Mg30MnNbO32 [P4/mmm] / r2SCAN+U / opposite-spin valence band edge below the VBM: 2.14 eV / conduction band edge splitting ΔEc between spin channels: 0.02 eV